Simulation summary

At the r²SCAN+rVV10 level, the PrH₂(110) [Fm3̄m]/AgAlO₂(101̄0) [P6₃/mmc] interface (remark: this method failed a lab check: work of separation) shows a work of separation of 1.36 J m⁻².
According to r²SCAN+rVV10, R-3m PtCoO2(0001) on P42/mnm SnO2(101) (remark: this method failed a lab check: work of separation) has a work of separation of 3.97 J m⁻².
According to r²SCAN+rVV10, the PtGe(011) [Pnma]/PtSi(011) [Pnma] interface has a work of separation of 2.73 J m⁻², a shortest interatomic distance across the interface of 2.45 Å and a work function difference (PtGe minus PtSi) of -0.103 eV.
According to r²SCAN+rVV10, the Re(0001) [P6₃/mmc]/LaMg(111) [Pm3̄m] interface has a work of separation of 2.93 J m⁻², a shortest interatomic distance across the interface of 2.70 Å and a work function difference (Re minus LaMg) of 1.55 eV.
According to r²SCAN+rVV10, R-3m Bi(01-12) on P6222 NbGe2(10-10) has a work of separation of 1.33 J m⁻², a shortest interatomic distance across the interface of 2.78 Å and a work function difference (Bi minus NbGe₂) of 0.20 eV.
At the r²SCAN+rVV10 level, the Nb₃Si₂(100) [P4/mbm]/RuAl(100) [Pm3̄m] interface shows a work of separation of 6.19 J m⁻², a shortest interatomic distance across the interface of 2.29 Å and a work function difference (Nb₃Si₂ minus RuAl) of -1.00 eV.
At the r²SCAN+rVV10 level, P6/mmm NdGa2(0001) on Fd-3m LiZn(111) shows a work of separation of 2.12 J m⁻², a shortest interatomic distance across the interface of 2.69 Å and a work function difference (NdGa₂ minus LiZn) of 1.25 eV.
At the r²SCAN+rVV10 level, the MnTiO₃(0001) [R3̄]/OsP₂(010) [Pnnm] interface shows a work of separation of 0.853 J m⁻², a shortest interatomic distance across the interface of 2.49 Å and an interface dipole of -0.857 eV.
At the r²SCAN+rVV10 level, the Ta₅Si₃(101) [I4/mcm]/InGaSb₂(100) [P4̄m2] [zincblende (110)] interface (remark: this method failed a lab check: work of separation) shows a work of separation of 2.31 J m⁻².
According to r²SCAN+rVV10, the YPd₃(100) [Pm3̄m]/YSF(101̄0) [P6₃/mmc] interface (remark: this method failed a lab check: work of separation) has a work of separation of 1.31 J m⁻².
According to r²SCAN+rVV10, F-43m GaSb(100) on Fd-3m Ge(100) has a work of separation of 1.30 J m⁻², a shortest interatomic distance across the interface of 2.43 Å and an interface dipole of -0.235 eV.
At the r²SCAN+rVV10 level, P42/mnm SnO2(100) on Fm-3m TmN(100) shows a work of separation of 0.95 J m⁻², a shortest interatomic distance across the interface of 2.37 Å and an interface dipole of 2.08 eV.